First-principles data

rock-salt BaO by r²SCAN => electronic permittivity by r2SCAN 3.88; vs experiment: electronic permittivity 3.83 (rocksalt)
Al6Cu6Mg in Immm by r²SCAN => absorption of a small sphere in water (400 to 700 nm) 10 μm²/μm³, absorption of a small sphere in water (700 to 1350 nm) 3.5 μm²/μm³
ZrAg3 in P63/mmc by r2SCAN-L => density of states within about 0.2 eV of the Fermi level 0.858 states/eV per atom
TlNaB2Cl8 in R-3 by r2SCAN+rVV10 => volume 23.0 Å³/atom